Calculated properties

When Ta4NiP [P4/mcc, #124] is calculated with r2SCAN, the 450 nm reflectance is 56 %, the 550 nm reflectance is 55 %, the 633 nm reflectance is 57 % and the 650 nm reflectance is 57 %.
We ran r²SCAN+rVV10 on Bi2Cu2InO4Te2 [I4/mmm] and found that its 450 nm reflectance is 31 %, its 550 nm reflectance is 25 %, its 633 nm reflectance is 22 % and its 650 nm reflectance is 22 %.
When Ag2S [P212121] is calculated with r2SCAN, the 450 nm reflectance is 38 %, the 550 nm reflectance is 36 %, the 633 nm reflectance is 33 % and the 650 nm reflectance is 33 %.
We ran r2SCAN on Ti4CuO2 [Cmcm, #63] and found that its 450 nm reflectance is 53 %, its 550 nm reflectance is 55 %, its 633 nm reflectance is 54 % and its 650 nm reflectance is 55 %.
When ScAl2Si [I4/mmm] is calculated with r2SCAN, the 450 nm reflectance is 63 %, the 550 nm reflectance is 60 %, the 633 nm reflectance is 58 % and the 650 nm reflectance is 58 %.
We ran r2SCAN on YMg2Ni2 [I4/mmm, #139] and found that its 450 nm reflectance is 62 %, its 550 nm reflectance is 61 %, its 633 nm reflectance is 63 % and its 650 nm reflectance is 64 %.
When Y2NiGa8 [P4/mmm, #123] is calculated with r2SCAN, the 450 nm reflectance is 66 %, the 550 nm reflectance is 64 %, the 633 nm reflectance is 64 % and the 650 nm reflectance is 64 %.
We ran r2SCAN on CaCu6As4 [I4/mmm, #139] and found that its 450 nm reflectance is 37 %, its 550 nm reflectance is 39 %, its 633 nm reflectance is 39 % and its 650 nm reflectance is 39 %.